Computed values

r²SCAN, quasi-harmonic to first order, at constant pressure, with the electrons' part, if any predicts that elpasolite-type K2LiFeF6 (Fm-3m, #225) has a r2SCAN-calculated heat capacity Cp at room temperature of 230 J/(mol K). DFT-r2SCAN gives InAsO4 (Pnma, #62) a phonon entropy Sph(50 K) of 9.6 J/(mol K), a phonon entropy Sph(100 K) of 32.4 J/(mol K), a phonon entropy Sph(200 K) of 79.2 J/(mol K), a phonon entropy Sph(298 K) of 118.8 J/(mol K), a phonon entropy Sph(600 K) of 205.2 J/(mol K) and a phonon entropy Sph(1000 K) of 277.2 J/(mol K). DFT-r2SCAN predicts that La2Cu4Zn5 (Fmmm) has an E above hull of 26 meV/atom, an E_coh of 3.08 eV atom⁻¹, a D(EF) of 0.43 per eV per atom, a γ_band of 11.1 mJ/(mol K²) and a density of 7.38 g/cm³. DFT-r2SCAN predicts that Tl2MnPaS4 (P2/m, #10) has an E above hull of 69 meV/atom, an E_coh of 4.33 eV atom⁻¹, a D(EF) of 0.21 per eV per atom, a γ_band of 3.92 mJ/(mol K²), a density of 6.84 g/cm³ and a spin-orbit-corrected formation energy per atom of -1.104 eV atom⁻¹. DFT-r2SCAN predicts that Sr3ZnIn2 (Cmmm, #65) has an E above hull of 38 meV/atom, an E_coh of 2.36 eV atom⁻¹, a D(EF) of 0.58 per eV per atom, a γ_band of 8.16 mJ/(mol K²) and a density of 4.80 g/cm³. DFT-r2SCAN predicts that Hg4OF6 (P6_3mc, #186) has a phonon entropy Sph(50 K) of 64 J/(mol K), a phonon entropy Sph(100 K) of 154 J/(mol K), a phonon entropy Sph(200 K) of 293 J/(mol K), a phonon entropy Sph(298 K) of 388 J/(mol K), a phonon entropy Sph(600 K) of 570 J/(mol K) and a phonon entropy Sph(1000 K) of 708 J/(mol K). PBEsol+DMFT predicts that NiPd4In (Cmmm, #65) (1.5 GPa) has an electronic specific-heat coefficient γ of 27.960 mJ/(mol K²). DFT-r2SCAN predicts that Li2BeSiO4 (C222_1, #20) has a CV,m at 50 K of 5.6 J/(mol K), a CV,m at 100 K of 29.6 J/(mol K), a CV,m at 200 K of 84.0 J/(mol K), a CV,m at 298 K of 122.4 J/(mol K), a CV,m at 600 K of 172.0 J/(mol K) and a CV,m at 1000 K of 188.8 J/(mol K). DFT-r2SCAN predicts that La10Sn3As3 (P-62m, #189) has an E above hull of 78 meV/atom, an E_coh of 4.63 eV atom⁻¹, a D(EF) of 0.77 per eV per atom, a γ_band of 29.0 mJ/(mol K²), a density of 6.45 g/cm³ and a spin-orbit-corrected formation energy per atom of -1.030 eV atom⁻¹. DFT-r2SCAN predicts that Ca3Ag3Zn8 (Immm, #71) has an E above hull of 12 meV/atom, an E_coh of 2.16 eV atom⁻¹, a D(EF) of 0.39 per eV per atom, a γ_band of 12.9 mJ/(mol K²) and a density of 6.08 g/cm³. DFT-r2SCAN predicts that SrNiRh (Imma, #74) has an E above hull of 36 meV/atom, an E_coh of 4.10 eV atom⁻¹, a D(EF) of 0.62 per eV per atom, a γ_band of 4.38 mJ/(mol K²) and a density of 7.76 g/cm³. DFT-r2SCAN gives SmCu2Sn2 (P4/nmm, #129) (remark: 4f levels left out) an E above hull of 4 meV/atom, a D(EF) of 0.31 per eV per atom, a γ_band of 3.65 mJ/(mol K²), a density of 8.32 g/cm³ and a spin-orbit-corrected formation energy per atom of -0.425 eV atom⁻¹.